We ran r2SCAN+rVV10 on hafnium selenite (Hf(SeO<sub>3</sub>)<sub>2</sub>) (P-3) and found that its density is 5.34 g/cm³, its energy above competing phases is 29 meV/atom and its cohesive energy is 5.06 eV/atom.